DFT results

Calculations on La2Te4O11 (space group C2/c) with r2SCAN shifted to the HSE06 gap yield a refractive index at long wavelengths of 2.05, an electronic permittivity of 4.19, a refractive index at 589 nm of 2.10, a birefringence at long wavelengths of 0.210, a birefringence at 589 nm of 0.235 and a Abbe number of 27.

With r²SCAN, we obtain for SrCu6Zn6 (space group Immm) a unscreened plasma energy of free electrons of 5.48 eV, a least unscreened plasma energy over polarisations of 5.06 eV, a lowest plasmon of 11.47 eV, a plasmonic quality −ε1/ε2 at 633 nm of 1.7, a sunlight absorbed by an opaque piece of 21 % and a daylight through a 10 nm film of 32 %.

With r2SCAN+rVV10 and PBEsol+U, we obtain for MnPSe3 (space group R-3) an electronic permittivity of 8.05, an ionic permittivity of 3.35, a refractive index of 2.84, a birefringence of 0.673, a reflectance below the gap of 0.229 and an electronic polarisability of 19.6 Å³ per formula unit.

With r2SCAN with HSE06 band edges, we obtain for an Y vacancy defect in SrYF5 (space group C2/c) a zero phonon line (electron capture at charge -2) of 6.76 eV, a relaxation energy (electron capture at charge -2) of 2.91 eV, a mean phonon energy (electron capture at charge -2) of 52 meV, a lower bound on the Huang Rhys factor (electron capture at charge -2) of 55.9, a classical barrier to nonradiative capture (electron capture at charge -2) of 1.28 eV and an emission peak if radiative (electron capture at charge -2) of 3.85 eV.